First-principles data

Rh5Ni in P-3m1 by PBEsol+DMFT → electronic heat capacity coefficient γ 27.258 mJ/(mol K²)
Sc3In2N5 in Immm by DFT (PBEsol) → lowest optical phonon at the zone centre (negative if imaginary) 112.1 cm⁻¹, mean linear thermal expansion coefficient at 300 K 9.129 10⁻⁶/K, mean Grüneisen parameter at 300 K 1.931, heat capacity at constant pressure at 300 K 202.7 J/(mol K), entropy at 298.15 K 195.0 J/(mol K)
TaRh in Pmma by PBEsol+DMFT → electronic heat capacity coefficient γ 3.896 mJ/(mol K²)
Ni3Te4 in Fd-3m by DFT (r2SCAN) → energy above hull 0.0 meV/atom, cohesive energy 3.51 eV/atom, states at Fermi level 0.61 per eV per atom, unenhanced Sommerfeld coefficient 10.08 mJ/(mol K²), density 7.52 g/cm³, formation energy with spin-orbit coupling -0.216 eV/atom
LaCuZn2 in Cmcm by DFT (r2SCAN) → energy above hull 21 meV/atom, cohesive energy 3.00 eV/atom, states at Fermi level 0.42 per eV per atom, unenhanced Sommerfeld coefficient 3.92 mJ/(mol K²), density 7.29 g/cm³
IrRh3 in I4/mmm by PBEsol+DMFT → electronic heat capacity coefficient γ 12.292 mJ/(mol K²)
CsAg3Hg2SnAs4Te2Se10 in C2, element: Cs by r2SCAN+rVV10, harmonic → ratio of the lowest phonon gap's upper edge to its lower (1 if there is no gap) by r2SCAN 1.12, zero-point energy by r2SCAN 22.0 meV per atom, vibrational entropy at 298 K by r2SCAN 1051 J/(mol K), mean frequency of Cs's vibrations by r2SCAN 36 cm⁻¹, mean force constant of Cs by r2SCAN 12 N/m, root-mean-square displacement of Cs along one axis at 0 K by r2SCAN 0.0631 Å
Ni2Rh3Cu in C2/c by DFT (r2SCAN) → energy above hull 60 meV/atom, cohesive energy 4.86 eV/atom, states at Fermi level 1.15 per eV per atom, unenhanced Sommerfeld coefficient 16.26 mJ/(mol K²), density 10.78 g/cm³
Mn4FeZnN2 in P-6m2 by DFT (r2SCAN) → energy above hull 118 meV/atom, cohesive energy 3.86 eV/atom, states at Fermi level 0.42 per eV per atom, unenhanced Sommerfeld coefficient 7.92 mJ/(mol K²), density 6.74 g/cm³
matlockite-type BaBrF by r2SCAN+rVV10 → isochoric heat capacity (50 K) 30.0 J/(mol K), isochoric heat capacity (100 K) 53.1 J/(mol K), isochoric heat capacity (200 K) 67.8 J/(mol K), isochoric heat capacity (298 K) 71.4 J/(mol K), isochoric heat capacity (600 K) 73.8 J/(mol K), isochoric heat capacity (1000 K) 74.4 J/(mol K)
YPtNiIn in P6_3mc by PBEsol+DMFT → electronic heat capacity coefficient γ 7.468 mJ/(mol K²)
Ti2RhAl in I4/mmm by DFT (r2SCAN) → energy above hull 64 meV/atom, cohesive energy 5.27 eV/atom, states at Fermi level 0.50 per eV per atom, unenhanced Sommerfeld coefficient 4.68 mJ/(mol K²), density 6.12 g/cm³
Bi6NpO12 in R-3 by harmonic phonons (r2SCAN+rVV10, with PBEsol+U's Born charges) → ratio of the lowest phonon gap's upper edge to its lower (1 if there is no gap) by r2SCAN 1.03, zero-point energy by r2SCAN 47.9 meV per atom, vibrational entropy at 298 K by r2SCAN 532 J/(mol K), harmonic heat capacity at 298 K by r2SCAN 405 J/(mol K)
Y8Mg2In in C2/m by DFT (r2SCAN) → energy above hull 36 meV/atom, cohesive energy 3.67 eV/atom, states at Fermi level 0.84 per eV per atom, unenhanced Sommerfeld coefficient 21.9 mJ/(mol K²), density 4.43 g/cm³
Co2Ni in Immm by DFT (r2SCAN) → energy above hull 40 meV/atom, cohesive energy 4.68 eV/atom, states at Fermi level 1.06 per eV per atom, unenhanced Sommerfeld coefficient 7.47 mJ/(mol K²), density 9.19 g/cm³
La8AsP3S4 in R-3m by r2SCAN+rVV10 → energy above hull 3 meV/atom, cohesive energy 5.93 eV/atom, states at Fermi level 0.38 per eV per atom, unenhanced Sommerfeld coefficient 14.4 mJ/(mol K²), density 5.47 g/cm³
ScHfCoZn(110) in P4mm, film 9.0 angstroms in thickness by PBEsol+DMFT → electronic heat capacity coefficient γ 10.652 mJ/(mol K²)
NiGeO3 in R-3 by r2SCAN+U, quasi-harmonic to first order, at constant pressure, with the electrons' part, if any → heat capacity at constant pressure at 300 K by r2SCAN+U 91.5 J/(mol K)
NiIr3B3 in R-3 by DFT (r2SCAN) → energy above hull 50 meV/atom, cohesive energy 6.59 eV/atom, states at Fermi level 0.38 per eV per atom, unenhanced Sommerfeld coefficient 6.30 mJ/(mol K²), density 14.46 g/cm³, formation energy with spin-orbit coupling -0.198 eV/atom
NdCu2Si2 in I4/mmm by DFT (r2SCAN) → energy above hull 0.0 meV/atom, states at Fermi level 0.24 per eV per atom, unenhanced Sommerfeld coefficient 2.80 mJ/(mol K²), density 6.65 g/cm³
Ce3SiCl3 in Pm-3m by r2SCAN+rVV10 → cohesive energy 4.96 eV/atom, states at Fermi level 0.52 per eV per atom, unenhanced Sommerfeld coefficient 8.61 mJ/(mol K²), density 4.62 g/cm³
amorphous Ti43Nb29Si28 oxide by r2SCAN+rVV10 (remark: a learned potential made the glass) → vibrational entropy at 300 K 2.04 k_B per atom, zero-point energy 82.1 meV/atom
Cu4TeSe3 in Pmn2_1 by DFT (r2SCAN) → energy above hull 34 meV/atom, cohesive energy 3.32 eV/atom, states at Fermi level 0.70 per eV per atom, unenhanced Sommerfeld coefficient 13.28 mJ/(mol K²), density 6.06 g/cm³, formation energy with spin-orbit coupling -0.141 eV/atom
Ti4PdAu in P4/mmm by DFT (r2SCAN) → energy above hull 38 meV/atom, cohesive energy 4.78 eV/atom, states at Fermi level 0.61 per eV per atom, unenhanced Sommerfeld coefficient 8.64 mJ/(mol K²), density 8.31 g/cm³, formation energy with spin-orbit coupling -0.417 eV/atom
Mn2FeGeN in P4/mmm by DFT (r2SCAN) → energy above hull 90 meV/atom, cohesive energy 4.22 eV/atom, states at Fermi level 0.34 per eV per atom, unenhanced Sommerfeld coefficient 3.95 mJ/(mol K²), density 6.86 g/cm³
Tl3Cu2Cl4F2 in I4/mmm by DFT (r2SCAN) → energy above hull 92 meV/atom, cohesive energy 3.08 eV/atom, states at Fermi level 0.10 per eV per atom, unenhanced Sommerfeld coefficient 2.8 mJ/(mol K²), density 5.88 g/cm³, formation energy with spin-orbit coupling -1.123 eV/atom
NiPtAl2 in P4/mmm by DFT (r2SCAN) → energy above hull 64 meV/atom, cohesive energy 5.21 eV/atom, states at Fermi level 0.36 per eV per atom, unenhanced Sommerfeld coefficient 3.36 mJ/(mol K²), density 9.77 g/cm³, formation energy with spin-orbit coupling -0.812 eV/atom
BaPd2Al2 in I4/mmm by DFT (r2SCAN) → energy above hull 64 meV/atom, cohesive energy 4.18 eV/atom, states at Fermi level 0.46 per eV per atom, unenhanced Sommerfeld coefficient 5.45 mJ/(mol K²), density 6.11 g/cm³
Zr12Zn3In in P4/mmm by DFT (r2SCAN) → energy above hull 28 meV/atom, cohesive energy 4.86 eV/atom, states at Fermi level 0.81 per eV per atom, unenhanced Sommerfeld coefficient 30.6 mJ/(mol K²), density 6.97 g/cm³
TbNiGa2 in Cmcm by DFT (r2SCAN) → isochoric heat capacity (50 K) 32.4 J/(mol K), isochoric heat capacity (100 K) 68.8 J/(mol K), isochoric heat capacity (200 K) 90.0 J/(mol K), isochoric heat capacity (298 K) 95.2 J/(mol K), isochoric heat capacity (600 K) 98.4 J/(mol K), isochoric heat capacity (1000 K) 99.2 J/(mol K)
BaSrAu2Bi2 in P-3m1 by r2SCAN+rVV10 → energy above hull 0.0 meV/atom, cohesive energy 3.69 eV/atom, states at Fermi level 0.04 per eV per atom, unenhanced Sommerfeld coefficient 0.54 mJ/(mol K²), density 9.36 g/cm³, formation energy with spin-orbit coupling -0.858 eV/atom
NiIr7Si4 in Pm by a learned potential, harmonic, at constant volume, without any electrons' part, on a structure that the potential relaxed and DFT didn't → harmonic heat capacity at 298 K by a learned potential 272 J/(mol K)